DFT results

Calculations on BaSr2As2 [P-3m1] (at 600 K) with r2SCAN+rVV10 yield an a-axis κph within one 100 nm crystallite of 0.89 W/mK, a b-axis κph within one 100 nm crystallite of 0.89 W/mK and a phonon thermal conductivity in the c direction inside one 100 nm grain of 0.95 W/mK.
Calculations on Ruddlesden-Popper SrLa2Al2O7 [I4/mmm] (at 300 K) with r2SCAN meta-GGA yield an a-axis κph within one 100 nm crystallite of 6.7 W/mK, a b-axis κph within one 100 nm crystallite of 6.7 W/mK and a phonon thermal conductivity in the c direction inside one 100 nm grain of 4.7 W/mK.
With r2SCAN meta-GGA, we obtain for Mg₃TeO₆ [R-3] (at 600 K) an a-axis κph within one 100 nm crystallite of 3.5 W/mK, a b-axis κph within one 100 nm crystallite of 3.5 W/mK and a phonon thermal conductivity in the c direction inside one 100 nm grain of 3.4 W/mK.
With r2SCAN meta-GGA, we obtain for CuGe₂P₃ [Cc] (at 300 K) an a-axis κph within one 100 nm crystallite of 12 W/mK, a b-axis κph within one 100 nm crystallite of 11 W/mK and a phonon thermal conductivity in the c direction inside one 100 nm grain of 12 W/mK.
With r2SCAN meta-GGA, we obtain for Al₂Ba₃N₄ [C2/c] (at 300 K) an a-axis κph within one 100 nm crystallite of 1.4 W/mK, a b-axis κph within one 100 nm crystallite of 2.0 W/mK and a phonon thermal conductivity in the c direction inside one 100 nm grain of 2.1 W/mK.
Calculations on PdBa₄O₆ [R-3c] (at 600 K) with r2SCAN meta-GGA yield an a-axis κph within one 100 nm crystallite of 1.3 W/mK, a b-axis κph within one 100 nm crystallite of 1.3 W/mK and a phonon thermal conductivity in the c direction inside one 100 nm grain of 1.6 W/mK.
With r2SCAN+U, we obtain for BaFe₂Se₄O₁₂ [P2/c] (at 600 K) an a-axis κph within one 100 nm crystallite of 0.85 W/mK, a b-axis κph within one 100 nm crystallite of 1.1 W/mK and a phonon thermal conductivity in the c direction inside one 100 nm grain of 0.77 W/mK.
With r2SCAN meta-GGA, we obtain for tetragonal PdO [P4₂/mmc] (at 300 K) an a-axis κph within one 100 nm crystallite of 39 W/mK, a b-axis κph within one 100 nm crystallite of 39 W/mK and a phonon thermal conductivity in the c direction inside one 100 nm grain of 34 W/mK.
Calculations on Fe₁₂O₁₃ [P1] (at 300 K) with r2SCAN+U yield an a-axis κph within one 100 nm crystallite of 3.5 W/mK, a b-axis κph within one 100 nm crystallite of 3.3 W/mK and a phonon thermal conductivity in the c direction inside one 100 nm grain of 3.2 W/mK.
Calculations on In₂Ag₂SeS₃ [C2] (at 300 K) with r2SCAN+rVV10 yield an a-axis κph within one 100 nm crystallite of 0.53 W/mK, a b-axis κph within one 100 nm crystallite of 0.42 W/mK and a phonon thermal conductivity in the c direction inside one 100 nm grain of 0.48 W/mK.
With r2SCAN meta-GGA, we obtain for TbNaS₂ [R-3m] (at 600 K) an a-axis κph within one 100 nm crystallite of 2.0 W/mK, a b-axis κph within one 100 nm crystallite of 2.0 W/mK and a phonon thermal conductivity in the c direction inside one 100 nm grain of 0.66 W/mK.
Calculations on InSbS [Cm] (at 300 K) with r2SCAN+rVV10 yield an a-axis κph within one 100 nm crystallite of 1.9 W/mK, a b-axis κph within one 100 nm crystallite of 4.1 W/mK and a phonon thermal conductivity in the c direction inside one 100 nm grain of 1.1 W/mK.
Calculations on ScBiCa₂O₆ [P2₁/c] (at 600 K) with r2SCAN meta-GGA yield an a-axis κph within one 100 nm crystallite of 1.9 W/mK, a b-axis κph within one 100 nm crystallite of 1.9 W/mK and a phonon thermal conductivity in the c direction inside one 100 nm grain of 2.0 W/mK.
With r2SCAN meta-GGA, we obtain for WLi₆N₄ [P4₂/nmc] (at 300 K) an a-axis κph within one 100 nm crystallite of 5.3 W/mK, a b-axis κph within one 100 nm crystallite of 5.3 W/mK and a phonon thermal conductivity in the c direction inside one 100 nm grain of 6.0 W/mK.
Calculations on ScRuSbO6 [P42nm] (at 300 K) with r2SCAN meta-GGA yield an a-axis κph within one 100 nm crystallite of 11 W/mK, a b-axis κph within one 100 nm crystallite of 11 W/mK and a phonon thermal conductivity in the c direction inside one 100 nm grain of 12 W/mK.
Calculations on Ga₄CO₄ [Cmc2₁] (at 300 K) with r2SCAN meta-GGA yield an a-axis κph within one 100 nm crystallite of 11 W/mK, a b-axis κph within one 100 nm crystallite of 5.2 W/mK and a phonon thermal conductivity in the c direction inside one 100 nm grain of 7.3 W/mK.
Calculations on BZT (Ta₂ZnBa₃O₉) (at 600 K) with r2SCAN meta-GGA yield an a-axis κph within one 100 nm crystallite of 2.5 W/mK, a b-axis κph within one 100 nm crystallite of 2.5 W/mK and a phonon thermal conductivity in the c direction inside one 100 nm grain of 2.0 W/mK.
With r2SCAN+rVV10, we obtain for CeTeCl [P4/nmm] (at 600 K) an a-axis κph within one 100 nm crystallite of 1.9 W/mK, a b-axis κph within one 100 nm crystallite of 1.9 W/mK and a phonon thermal conductivity in the c direction inside one 100 nm grain of 1.3 W/mK.
With r2SCAN+rVV10, we obtain for Ga2Te3 [Imm2] (at 300 K) an a-axis κph within one 100 nm crystallite of 4.8 W/mK, a b-axis κph within one 100 nm crystallite of 1.9 W/mK and a phonon thermal conductivity in the c direction inside one 100 nm grain of 1.7 W/mK.
With r2SCAN meta-GGA, we obtain for YAgW2O8 [C2/m] (at 600 K) an a-axis κph within one 100 nm crystallite of 0.89 W/mK, a b-axis κph within one 100 nm crystallite of 0.89 W/mK and a phonon thermal conductivity in the c direction inside one 100 nm grain of 0.99 W/mK.
With r2SCAN meta-GGA, we obtain for IrSnCaO₆ [P-31c] (at 600 K) an a-axis κph within one 100 nm crystallite of 3.5 W/mK, a b-axis κph within one 100 nm crystallite of 3.5 W/mK and a phonon thermal conductivity in the c direction inside one 100 nm grain of 1.6 W/mK.
Calculations on MnMg₃N₄ [Pmn2₁] (at 600 K) with r2SCAN meta-GGA yield an a-axis κph within one 100 nm crystallite of 8.0 W/mK, a b-axis κph within one 100 nm crystallite of 6.0 W/mK and a phonon thermal conductivity in the c direction inside one 100 nm grain of 8.3 W/mK.
With r2SCAN meta-GGA, we obtain for VP4 [C2/c] (at 600 K) an a-axis κph within one 100 nm crystallite of 11 W/mK, a b-axis κph within one 100 nm crystallite of 5.3 W/mK and a phonon thermal conductivity in the c direction inside one 100 nm grain of 7.7 W/mK.
With r2SCAN meta-GGA, we obtain for Zn2MnSe3 [Cc] (at 300 K) an a-axis κph within one 100 nm crystallite of 5.3 W/mK, a b-axis κph within one 100 nm crystallite of 4.8 W/mK and a phonon thermal conductivity in the c direction inside one 100 nm grain of 5.3 W/mK.